Calculated properties

We ran DFT (LDA) on NbSn$_3$S$_8$ [P-3m1] and found that its unit cell volume (Z = 1) is 255.6 Å³. We ran DFT-r2SCAN on Zr$_2$CB [P4mm] and found that its unit cell volume (Z = 3) is 166.4 Å³. When Hf$_6$Nb$_2$VIn$_3$ [Cmmm] is calculated with DFT-HSE06 (remark: doubtful), the cell volume V is 499.8 Å³, the number of formula units Z is 2 and the volume per atom is 20.83 Å³. We ran HSE12s on Co$_4$Ni [I4/m] (remark: doubtful: the cell isn't fully relaxed) and found that its unit cell volume (Z = 2) is 126.8 Å³ and its volume per atom is 12.68 Å³.